Simulation summary

* CaGeLa₂N (space group #123): DFT-r2SCAN (remark: metallic, and in good metals electrons carry most of the heat) ratio of bulk to shear moduli (K/G) 1.57, longitudinal acoustic velocity 4.94 km/s, transverse sound velocity 2.90 km/s, average elastic wave velocity vm 3.21 km/s, θ_Debye 330 K, glass limit of κ_lat 0.71 W m⁻¹ K⁻¹